Compound	Space group	System	Theory	Remark	Result
orthorhombic BaSrPdO$_3$	Imm2	-	DFT-r2SCAN	-	ε$_s$ 16.8
MnAu2Ga	Fm-3m	-1.2% uniaxial strain along [110]	DFT-r2SCAN	doubtful: the k-mesh, or the interpolation on it, may be too coarse	E$_{strain}$ 0.529 meV atom⁻¹; tension-positive uniaxial stress -0.591 GPa